DFT results

trigonal Zn2Li5P3 (P3m1, #156) / DFT (r2SCAN) / static dielectric constant used in the polaron calculation 15.8